- RuAl(100) (Pm$\bar{3}$m)/PbZrO$_{3}$(001) (Pbam): r2SCAN+rVV10 (remark: this method failed a lab check: work of separation) work of interfacial separation 2.86 J m-2
- Au(111)/NiGe(011) (MnP structure) interface: r2SCAN+rVV10 work of separation (WoS) 1.99 J m-2, work of adhesion W$_{ad}$ (at most 2γ_metal) 1.99 J m-2, contact angle θ 51 deg, equilibrium interface separation d$_{eq}$ 1.88 Å
- Fm-3m Pt(100) on Pm-3m YbIn(100), fit 3: r2SCAN+rVV10 work of interfacial separation 4.39 J m-2, d$_{min}$ (film–substrate) 2.86 Å, work function of Pt minus that of YbIn 3.00 eV
- V(110) (Im$\bar{3}$m)/CuInSe$_{2}$(101) (I$\bar{4}$2d), fit 2: r2SCAN+rVV10 (remark: this method failed a lab check: work of separation) work of interfacial separation 2.90 J m-2
- I4/mmm MoSi2(001) on P42/mcm AgTaF6(001): r2SCAN+rVV10 (remark: this method failed a lab check: work of separation) work of interfacial separation 0.80 J m-2
- CuI(110) (F$\bar{4}$3m)/NbFeSb(110) (F$\bar{4}$3m): r2SCAN+rVV10 work of interfacial separation 1.70 J m-2, d$_{min}$ (film–substrate) 2.56 Å, interface dipole 0.308 eV
- MgSiAs$_{2}$(110) (I$\bar{4}$2d)/AgAlS$_{2}$(110) (I$\bar{4}$2d), fit 2: r2SCAN+rVV10 work of separation (WoS) 0.83 J m-2, closest approach of atoms across the junction 2.22 Å, interface dipole -0.21 eV
- SnS$_{2}$(0001) (P$\bar{3}$m1)/AlN(0001)A (P6$_{3}$mc): r2SCAN+rVV10 work of interfacial separation 1.03 J m-2, d$_{min}$ (film–substrate) 1.64 Å, interface dipole 0.57 eV
- TaSi$_{2}$(0001) (P6$_{4}$22)/MoTe$_{2}$(0001) (P6$_{3}$/mmc): r2SCAN+rVV10 (remark: this method failed a lab check: work of separation) work of interfacial separation 0.77 J m-2
- P213 RhSi(100) on I222 Ag2BaSnSe4(001): r2SCAN+rVV10 (remark: this method failed a lab check: work of separation) work of interfacial separation 0.95 J m-2
- Fm-3m CaF2(110) on P21/m In6S7(101): r2SCAN+rVV10 work of interfacial separation 0.394 J m-2, d$_{min}$ (film–substrate) 2.24 Å, interface dipole -1.48 eV
- RuO$_{2}$(110) (P4$_{2}$/mnm)/La$_{2}$SiO$_{5}$(010) (P2$_{1}$/c): r2SCAN+rVV10 (remark: this method failed a lab check: work of separation) work of interfacial separation 0.94 J m-2